Simulation summary

## monoclinic C8H8Cd2N16 (P21/c)
r²SCAN+rVV10 results
number of 1s electrons per hydrogen atom in filled states: 0.6
mean energy of the filled hydrogen 1s states measured from the valence band edge: -7.23 eV

## orthorhombic Ge2 La3 Ni1 (Pnma)
r2SCAN meta-GGA results
shear elastic modulus: 29.3 GPa
Young modulus: 74.7 GPa
Poisson's ratio ν: 0.28
crystallographic density D_x: 6.52 g/cm3
B: 54.4 GPa
universal anisotropy: 0.65

## triclinic Br6 In1 Na2 V1 (P1)
r²SCAN+U+rVV10 results
total magnetic moment per atom: 0.00 Bohr magnetons per atom

## m-HfO2, W_Hf–Ba_Hf
PBE0 results
remark: some electrons of Ba_Hf–W_Hf(-3) may be the host's own
pair binding energy (positive = bound) for (Ba_Hf-W_Hf)′′′ formed from Ba_Hf′′ + W_Hf′: -0.38 eV

## tetragonal Be1 Sb2 Si1 (I-42d), (110) surface, 8.2 Å slab
HSE06 hybrid DFT results
calculated direct band gap: 1.185 eV

## orthorhombic Ge1 O5 Y2 (Pnma), p-type conduction
HSE06 + spin-orbit coupling results
Seebeck coefficient at 900 K and a carrier concentration of 1e+18 cm⁻³: 814 μV K⁻¹
Seebeck coefficient at 900 K and a carrier concentration of 1e+19 cm⁻³: 615 μV K⁻¹
Seebeck coefficient at 900 K and a carrier concentration of 1e+20 cm⁻³: 416 μV K⁻¹
Seebeck coefficient at 900 K and a carrier concentration of 1e+21 cm⁻³: 214 μV K⁻¹

## orthorhombic Ag8 Ba2 S7 (Pmn21)
r2SCAN meta-GGA results
zz component of the Ba electric-field-gradient tensor in its principal axis system: -3.08 ×10²¹ V/m²
asymmetry parameter of the electric field gradient at Ba: 0.41
magnitude of the Ba quadrupole coupling constant: 17.5 MHz
highest Ba NQR frequency: 9.01 MHz

## CuPdAsSe2 (P21/c)
r2SCAN meta-GGA results
bulk modulus K: 45 GPa

## film of crystalline MoTa on a-Al2O3, with 7 interfacial O atoms per nm²
r2SCAN meta-GGA results
remark: a learned potential made the glass; this method failed its lab check
gate electrode EWF: 4.650 eV

## CdZn3Se3Te (P3m1)
DFT (PBEsol) results
c44: 17.43 GPa
Poisson's ratio (Hill): 0.331
speed of sound (longitudinal, polycrystalline): 3.865 km s⁻¹
polycrystalline shear wave velocity: 1.944 km s⁻¹
Debye temperature from elastic constants: 221.8 K

## monoclinic Ba1 Br8 Pb2 Sn1 (P2/m)
r²SCAN+rVV10 shifted to the HSE06 gap results
RI (long-wavelength limit): 2.11
electronic contribution to the dielectric constant: 4.44
refractive index at 589 nm: 2.22
long-wavelength Δn: 0.044
birefringence value (Δn) at λ = 589 nm: 0.045
constringence: 12

## orthorhombic Ca1 Gd2 Ni2 Sn7 (Cmmm), (010) surface
r2SCAN meta-GGA results
adsorption energy of the undissociated H2 molecule with the r²SCAN meta-GGA: -0.12 eV

## orthorhombic Ag1 Mg6 Sn5 (Cmmm)
r2SCAN meta-GGA results
CIELAB lightness: 89
a* (CIELAB colour): 5
CIE 1976 b* coordinate: 0.00
C*_ab: 5

## CuSeS (Pmn21)
r2SCAN meta-GGA results
average volume of copper atoms by Bader partitioning: 11.5 Å³
average volume of selenium atoms by Bader partitioning: 22.1 Å³
average volume of sulfur atoms by Bader partitioning: 20.2 Å³

## cubic F8 Li6 Zn1 (Fm-3m)
HSE06 hybrid DFT results
calculated smallest direct gap: 8.68 eV
calculated E_gap with SO coupling: 8.67 eV

## orthorhombic Ba2 S4 Ti1 (Pnma), point defect Nb_Ti
HSE06 hybrid DFT results
remark: further charges may be stable
transition level ε(+/0) measured from the VBM: 2.37 eV
transition level ε(+/0) measured down from the CBM: 0.59 eV

## orthorhombic Al1 Fe1 O4 Zn1 (Imma), 600 K
r²SCAN+U results
median mean free path of heat-carrying phonons: 53 nm
median phonon group velocity (heat-carrying modes): 4.1 km s⁻¹
median lifetime of heat-carrying phonons: 11 ps

## triclinic O8 S1 Sb2 Te1 (P-1), p-type conduction
r²SCAN + spin-orbit coupling results
maximum S²σ/τ at 300 K: 5.1 ×10¹⁰ W/(m K² s)

## PtAs2 (Pa-3)
LAK results
aggregate shear modulus: 93.2 GPa
tensile modulus (isotropic): 225 GPa
isotropic Poisson's ratio: 0.207
c11: 300 GPa
c12: 41.7 GPa
c13: 41.7 GPa

## triclinic C9H7ClN2O2 (P-1)
r²SCAN+rVV10 results
conduction-band effective mass at 10° from the a axis: 2.2 m_0
effective electron mass at 6° to the c direction: 9.2 m_0

## double perovskite Bi2NiMnO6 (P21/c), (001) surface, outermost layer BiO, subsurface O
r²SCAN+U results
displacement of surface oxygen atoms away from the middle of the slab: -0.08 Å
displacement of surface bismuth atoms away from the middle of the slab: -0.19 Å

## alpha-Al2O3, F_O–Cl_O
PBE0 results
pair binding energy (positive = bound) for (Cl_O-F_O)•• formed from Cl_O• + F_O•: -0.18 eV
pair binding energy (positive = bound) for (Cl_O-F_O)× formed from Cl_O• + F_O′: 1.25 eV

## SrSiNb2O8 (C2/m)
HSE12s results
minimum optical phonon frequency ω_min at the Γ point (imaginary modes negative): 69.68 cm⁻¹

## Y2Pt5B (Cm)
r2SCAN meta-GGA results
elastic constant C44: 35.6 GPa
elastic constant C55: 47.5 GPa
elastic constant C66: 34.3 GPa
elastic constant C15: -5.2 GPa
elastic constant C25: -6.3 GPa
elastic constant C35: -26.1 GPa

## hexagonal Li2 P1 Sb1 Sr2 (P-6m2), lattice fixed to that of Li2Sr2PAs
DD-r²SCANH results
calculated direct band gap: 1.856 eV

## trigonal Al1 Se3 Si1 (P-31m), 300 K
r²SCAN+rVV10 results
frequency ω at which the normalized cumulative κ_L reaches 50%: 57 cm⁻¹
frequency ω at which the normalized cumulative κ_L reaches 90%: 105 cm⁻¹

## triclinic Ag1 In1 S5 Zn3 (P1)
r²SCAN + spin-orbit coupling results
SOC-induced valence-band spin splitting: 0.00 meV
spin-orbit-induced spin splitting in the conduction band: 0.00 meV

## orthorhombic Cu2 Nb1 S4 Tl1 (Ama2)
DFT-LDA results
remark: doubtful: it includes the strain energy of another functional's geometry
ΔE_f: -0.63 eV/atom

## X1-Lu2SiO5, point defect Si_i
r²SCAN with HSE06 band edges results
unpaired electron count at charge +4: 0.00
unpaired electron count at charge +2: 0.00
unpaired electron count at charge +1: 1
unpaired electron count at charge 0: 0.00
unpaired electron count at charge -1: 1
unpaired electron count at charge -2: 0.00

## rhombohedral Ca4 O6 Pd1 (R-3c)
r2SCAN meta-GGA results
electron Fröhlich coupling constant: 3.65
polaron binding energy for electrons: 217 meV
average LO phonon energy: 56 meV

## tetragonal Be1 Hg3 S4 (I-42m)
r²SCAN0+SOC results
V/N: 21.9 Å^3/atom

## monoclinic Ca3 F16 Mg5 (P21/c)
r²SCAN+U, scaled to measurement results
r²SCAN+U emission energy E_em of Mn²⁺: 2.12 eV